Simulation summary

Compound; Symmetry; Functional; Result
CeY3S6; P21/m, monoclinic; MACE-MPA-0 (machine-learned potential); cell volume (Z = 2) 477.8 Å³
NaV4O10; P21/c, monoclinic; r²SCAN+U; "cell volume 640.2 Å³; number of atoms in the cell 60"